DFT results

r2SCAN run on barium silver oxide BaAg₂O₄ [I4₁/a, tetragonal] finished: band center of the strongest IR absorption = 582 cm⁻¹, IR intensity of the most intense mode = 1205 km/mol, total infrared absorption intensity = 3136 km/mol, highest LO frequency of the IR-active modes = 636 cm⁻¹
r2SCAN run on strontium lanthanum tungsten oxide SrLa₂WO₇ [P2₁/c, monoclinic] finished: band center of the strongest IR absorption = 309 cm⁻¹, IR intensity of the most intense mode = 1898 km/mol, total infrared absorption intensity = 11833 km/mol, highest LO frequency of the IR-active modes = 795 cm⁻¹
r2SCAN run on strontium magnesium oxide SrMg₂O₃ [Immm, orthorhombic] finished: band center of the strongest IR absorption = 444 cm⁻¹, IR intensity of the most intense mode = 806 km/mol, total infrared absorption intensity = 3402 km/mol, highest LO frequency of the IR-active modes = 679 cm⁻¹
r2SCAN run on lithium niobium oxide LiNb₃O₈ [P2₁/c, monoclinic] finished: band center of the strongest IR absorption = 569 cm⁻¹, IR intensity of the most intense mode = 2647 km/mol, total infrared absorption intensity = 20420 km/mol, highest LO frequency of the IR-active modes = 910 cm⁻¹
r2SCAN+rVV10 and r2SCAN run on bismuth indium selenide Bi₃InSe₆ [Cmc2₁, orthorhombic] finished: band center of the strongest IR absorption = 39 cm⁻¹, IR intensity of the most intense mode = 844 km/mol, total infrared absorption intensity = 4881 km/mol, highest LO frequency of the IR-active modes = 235 cm⁻¹
r2SCAN run on Mg₄P₆N₁₂Se [I4̄3m, cubic] finished: band center of the strongest IR absorption = 1036 cm⁻¹, IR intensity of the most intense mode = 14412 km/mol, total infrared absorption intensity = 28391 km/mol, highest LO frequency of the IR-active modes = 1173 cm⁻¹
r2SCAN run on Mg2GeSiN4 [Pmn21] finished: band center of the strongest IR absorption = 696 cm⁻¹, IR intensity of the most intense mode = 1269 km/mol, total infrared absorption intensity = 7710 km/mol, highest LO frequency of the IR-active modes = 959 cm⁻¹
r2SCAN run on barium indium gallium fluoride BaInGaF₆ [P3m1, trigonal] finished: band center of the strongest IR absorption = 477 cm⁻¹, IR intensity of the most intense mode = 503 km/mol, total infrared absorption intensity = 2403 km/mol, highest LO frequency of the IR-active modes = 524 cm⁻¹